Computed values

| Crystal | Symmetry | Theory | Result |
|---|---|---|---|
| SrNi4O8 | R-3m | r²SCAN+U | percent expansion of the a axis for 1% volume expansion 0.22; % change in c per 1% change in cell volume 0.56 |
| triclinic C<sub>12</sub>H<sub>26</sub>Br<sub>2</sub>CaN<sub>6</sub>O<sub>8</sub> | P-1, no. 2 | r²SCAN+rVV10 shifted to the HSE06 gap | refractive index at 589 nm in a direction 29° from the b axis 1.57; refractive index at 33° from [001] at a wavelength of 589 nm 1.69; index of refraction at 589 nm along a principal axis tilted 42° from a 1.72 |